AgNi3La2Ge4 in P-4m2, no. 115 by r2SCAN meta-GGA => Im ε_inter at ħω = 3 eV 11, Im ε_inter at ħω = 5 eV 9.2
Al4Pd2Sr3 in C2/m, no. 12 by r2SCAN meta-GGA => Im ε_inter at ħω = 3 eV 5.6, Im ε_inter at ħω = 5 eV 4.1
Sc4C7 in P21/c by r2SCAN meta-GGA => Im ε_inter at ħω = 3 eV 9.4, Im ε_inter at ħω = 5 eV 7.2
SnGa2Rh5La2 in P4/mbm, no. 127 by r2SCAN meta-GGA => Im ε_inter at ħω = 0.5 eV 52, Im ε_inter at ħω = 0.75 eV 38, Im ε_inter at ħω = 1 eV 33, Im ε_inter at ħω = 1.25 eV 20, Im ε_inter at ħω = 1.5 eV 19, Im ε_inter at ħω = 2 eV 21